DFT results

compound & symmetry & method & conventional cell volume (4 atoms) [Å³] \\
\hline
NiAs-type zirconium monotelluride & P63/mmc, No. 194 & DFT (PBE) & 96.40 \\